{"formula": "CsMn₂SnBr₈", "sg": "P3̄", "xc": "r²SCAN+U+rVV10", "hole mass (in the ab plane) [m_e]": 9.3, "hole mass (along c) [m_e]": 3.8}